[r²SCAN+rVV10] Sn3SiO5 [Pmc21]: total magnetic moment = 0.00 μB per formula unit
[HISS] Mn3VTe8 [R-3m]: total magnetic moment = 10.54 μB per formula unit
[r²SCAN+rVV10] delafossite AgCoO2 [R-3m]: total magnetic moment = 0.00 μB per formula unit
[PBEsol] Ti2Cu2SiP [P4mm]: total magnetic moment = 0.00 μB per formula unit
[r2SCAN] AuCuPdZr [Pmn21]: total magnetic moment per formula unit = 0.00 μB
[r2SCAN] Tb13Cr3Ge2Te12 [P4mm] (remark: 4f moments left out; the magnetic order is undecided): total magnetic moment per formula unit = 4.03 μB
[r²SCAN+rVV10] BeSb2 [I41/amd]: total spin moment per formula unit = 0.00 μB
[r²SCAN+rVV10] GaInTeS2 [Cmc21]: total spin moment = 0.00 μB/formula unit